Computed values

[DFT (PBE)] CoNi₃Al₄ (Im3̄m) (remark: doubtful: it includes the strain energy of another functional's geometry): excess enthalpy over a mechanical mixture of Pm3̄m NiAl and Pm3̄m CoAl = 13.63 meV per atom